First-principles data

crystal & space group & system & functional & maximum first-shell bond length around tantalum [Å] & average transverse strain [%] \\
\hline
Ta4VPd & Amm2 & uniaxial strain ε = +1% along [100] & r²SCAN & 3.341 & -0.375 \\